Al$_2$BiLaO$_6$ [Imm2], -1.5% axial strain in the [100] direction by HSE06 (remark: without LO-TO splitting) -> top zone-centre optical mode 781 cm-1